Computed values

compound  theory  valence offset (film less substrate) [eV]  conduction offset (film less substrate) [eV]
hexagonal BN(0001) grown on rhombohedral GeSb₂Te₄(0001)  r²SCAN+rVV10 with HSE06 band edges  -2.00  3.29